Simulation summary

| Compound | Space group | Case | Theory | Average volume per atom [Å³/atom] |
|---|---|---|---|---|
| monoclinic Ni2Ag2Cu3Al3 | Cm | at p = 3 GPa | DFT (r2SCAN) | 13.5 |